First-principles data

* hexagonal Si3N4 (0001) deposited on cubic Ni (111): r²SCAN+rVV10 (remark: an idealized interface; this method failed its lab check) frozen-ion inverse interfacial capacitance -2.6 m²/F, EOT adder in the frozen-ion approximation -0.9 Å
* orthorhombic CaZrO3 (100) deposited on ML MoS2: r²SCAN+rVV10 (remark: an idealized interface; this method failed its lab check) frozen-ion inverse interfacial capacitance 7.4 m²/F, EOT adder in the frozen-ion approximation 2.5 Å